compound  space group  method  remark  Pugh's ratio B/G  speed of longitudinal sound waves [km s⁻¹]  shear wave velocity [km s⁻¹]  mean acoustic wave velocity [km s⁻¹]  Debye temperature [K]  minimum lattice contribution to the thermal conductivity [W/m-K]
Ni9V2Sb  #123  r²SCAN  metallic, and in good metals electrons carry most of the heat  2.45  5.99  3.08  3.45  455  1.3